r2SCAN+rVV10 predicts that Ge3Si3Se4 glass (remark: a learned potential made the glass) has a ⟨Z*⟩ of Ge of 0.94 e, a ⟨Z*⟩ of Se of -1.64 e and a ⟨Z*⟩ of Si of 1.23 e.

r2SCAN+rVV10 predicts that Si–Al–O–N glass (21.4 at.% Si, 19 at.% Al, 36.4 at.% O and 23.3 at.% N) (remark: a learned potential made the glass) has a ⟨Z*⟩ of Al of 2.78 e, a ⟨Z*⟩ of N of -2.21 e, a ⟨Z*⟩ of O of -1.92 e and a ⟨Z*⟩ of Si of 3.17 e.

r2SCAN+rVV10 predicts that Hf–Zr–O–N glass (31 at.% Hf, 3.1 at.% Zr, 61.3 at.% O and 4.6 at.% N) (remark: a learned potential made the glass) has a ⟨Z*⟩ of Hf of 5.00 e, a ⟨Z*⟩ of N of -3.12 e, a ⟨Z*⟩ of O of -2.55 e and a ⟨Z*⟩ of Zr of 5.03 e.

r2SCAN+rVV10 predicts that Zr–Ba–Ti–O glass (21.3 at.% Zr, 12.4 at.% Ba, 3.7 at.% Ti and 62.5 at.% O) (remark: a learned potential made the glass) has a ⟨Z*⟩ of Ba of 2.80 e, a ⟨Z*⟩ of O of -2.43 e, a ⟨Z*⟩ of Ti of 4.17 e and a ⟨Z*⟩ of Zr of 4.79 e.